Computed values

HSE06 predicts that zinc-blende GaSb in F-43m has a conventional cell volume of 231.1 Å³ and a number of atoms in the cell of 8.

r2SCAN predicts that monoclinic Sc4SiTe3 in P2/c has a unit cell volume (16 atoms) of 391.2 Å³.

HSE06 gives monoclinic SrTa2SO5 in Cm a cell volume of 287.7 Å³ and a number of formula units Z of 2.

r²SCAN+rVV10 predicts that Mn2(OH)3I in P21/m has a unit cell volume (Z = 2) of 252.5 Å³.

PET-OMAD-S (machine-learned potential) gives MoSi2-type Zr2Pd in I4/mmm a conventional cell volume (6 atoms) of 116.4 Å³ and a volume per atom of 19.39 Å³.

r2SCAN predicts that orthorhombic CsLi2BS3 in Pnma has a cell volume V (Z = 4) of 647.9 Å³.

r2SCAN predicts that LaMgSn in Pnma has a cell volume V of 340.7 Å³ and a number of atoms in the cell of 12.

r2SCAN gives trigonal Sr3Ga3Ge2SbO14 in P321 a unit cell volume (Z = 1) of 311.9 Å³.